In2PN [No. 115] | PBE | unit cell volume: 83.05 Å³ | number of formula units Z: 1 | volume per atom: 20.76 Å³
Al7As2Sb5 [No. 160] | PET-OMAD-S+D3(BJ) (machine-learned potential) | conventional cell volume (hexagonal axes): 1110 Å³ | number of atoms in the cell: 42
α-KHF2 [No. 140] | PBE | volume of the conventional unit cell: 229.1 Å³ | number of atoms in the cell: 16
Hf2Nb2VC5 [No. 160] | PBEsol | unit cell volume (hexagonal axes): 330.3 Å³ | number of atoms in the cell: 30
Ca2PtI2 [R-3m] | r2SCAN | conventional cell volume (hexagonal axes): 514.7 Å³ | number of atoms in the cell: 15
W2Mo [No. 67] | r2SCAN | cell volume V (Z = 4): 190.6 Å³
TiAs2O6F2 [No. 147] | rVV10 | volume of the conventional unit cell: 157.2 Å³ | number of formula units Z: 1
β-cristobalite SiO2 [No. 122] | r2SCAN | unit cell volume: 179.0 Å³ | number of atoms in the cell: 12